Simulation summary

thiospinel Ni2CoS4; DFT-r2SCAN; formation energy relative to the convex hull 38 meV atom⁻¹; cohesive energy of the solid 4.18 eV/atom; N(EF) 0.39 per eV per atom; band-structure Sommerfeld coefficient γ_band 6.51 mJ/(mol K²); crystallographic density Dx 4.71 g cm⁻³
W2CoAg [Pmm2]; PBEsol+DMFT; linear specific heat coefficient γ 10.216 mJ/(mol K²)
ZrTiCSb [P-3m1]; DFT-r2SCAN; formation energy relative to the convex hull 85 meV atom⁻¹; cohesive energy of the solid 5.95 eV/atom; N(EF) 0.65 per eV per atom; band-structure Sommerfeld coefficient γ_band 6.16 mJ/(mol K²); crystallographic density Dx 6.88 g cm⁻³; formation energy E_f calculated with spin–orbit coupling (SOC) -0.812 eV/atom
TaNbAs2 [Pc]; PET-OMAD-S (machine-learned potential); isotropically averaged linear thermal expansion coefficient (TEC) at room temperature 6.994 ppm/°C; thermodynamic Grüneisen parameter γth at room temperature 1.541; constant-pressure heat capacity at room temperature 93.36 J/(mol K); S_298.15 119.64 J/(mol K)
Al3O4F [Cc]; DFT-r2SCAN; 50 K vibrational entropy 0.8 J/(mol K); 100 K vibrational entropy 10.4 J/(mol K); 200 K vibrational entropy 48.8 J/(mol K); 298 K vibrational entropy 92.8 J/(mol K); 600 K vibrational entropy 202.4 J/(mol K); 1000 K vibrational entropy 296.8 J/(mol K)
MgHfPd2Bi2 [I-42d]; DFT-r2SCAN; formation energy relative to the convex hull 0.0 meV atom⁻¹; cohesive energy of the solid 4.03 eV/atom; N(EF) 0.02 per eV per atom; band-structure Sommerfeld coefficient γ_band 0.36 mJ/(mol K²); crystallographic density Dx 10.26 g cm⁻³; formation energy E_f calculated with spin–orbit coupling (SOC) -0.512 eV/atom
HfTiMoRh [P4mm]; DFT-r2SCAN; formation energy relative to the convex hull 46 meV atom⁻¹; cohesive energy of the solid 6.05 eV/atom; N(EF) 0.78 per eV per atom; band-structure Sommerfeld coefficient γ_band 7.36 mJ/(mol K²); crystallographic density Dx 10.75 g cm⁻³; formation energy E_f calculated with spin–orbit coupling (SOC) -0.522 eV/atom
CaNi12B6 [R-3m]; DFT-r2SCAN; formation energy relative to the convex hull 0.0 meV atom⁻¹; cohesive energy of the solid 5.36 eV/atom; N(EF) 0.45 per eV per atom; band-structure Sommerfeld coefficient γ_band 20.3 mJ/(mol K²); crystallographic density Dx 7.12 g cm⁻³
Ta2WFe [Fm-3m]; DFT-r2SCAN; formation energy relative to the convex hull 87 meV atom⁻¹; cohesive energy of the solid 7.15 eV/atom; N(EF) 0.58 per eV per atom; band-structure Sommerfeld coefficient γ_band 5.44 mJ/(mol K²); crystallographic density Dx 15.96 g cm⁻³; formation energy E_f calculated with spin–orbit coupling (SOC) -0.009 eV/atom
BaInAlF6 [P3m1]; DFT-r2SCAN; constant-volume heat capacity at 50 K 61.2 J/(mol K); constant-volume heat capacity at 100 K 109.8 J/(mol K); constant-volume heat capacity at 200 K 165.6 J/(mol K); constant-volume heat capacity at 298 K 191.7 J/(mol K); constant-volume heat capacity at 600 K 215.1 J/(mol K); constant-volume heat capacity at 1000 K 220.5 J/(mol K)
Sc2AgAu [P4/mmm]; DFT-r2SCAN; formation energy relative to the convex hull 18 meV atom⁻¹; cohesive energy of the solid 4.16 eV/atom; N(EF) 0.66 per eV per atom; band-structure Sommerfeld coefficient γ_band 6.24 mJ/(mol K²); crystallographic density Dx 8.37 g cm⁻³; formation energy E_f calculated with spin–orbit coupling (SOC) -0.596 eV/atom
CeRhIn [P-62m]; DFT-r2SCAN; formation energy relative to the convex hull 34 meV atom⁻¹; cohesive energy of the solid 4.72 eV/atom; N(EF) 1.54 per eV per atom; band-structure Sommerfeld coefficient γ_band 10.92 mJ/(mol K²); crystallographic density Dx 8.88 g cm⁻³